DFT results

amorphous Si82Mg18 oxynitride with 38% N by r2SCAN (remark: a learned potential made the glass) → formation energy -2.106 eV/atom
amorphous silicon strontium oxynitride (Sr/(Si+Sr) = 0.1, N/(N+O) = 0.17) by r2SCAN (remark: a learned potential made the glass) → formation energy -2.584 eV/atom
amorphous Al0.53Sr0.3Si0.17O1.44 by r2SCAN (remark: a learned potential made the glass) → formation energy -3.178 eV/atom
amorphous silicon yttrium strontium oxynitride (Y/(Si+Y+Sr) = 0.23, Sr/(Si+Y+Sr) = 0.22, N/(N+O) = 0.35) by r2SCAN (remark: a learned potential made the glass) → formation energy -2.545 eV/atom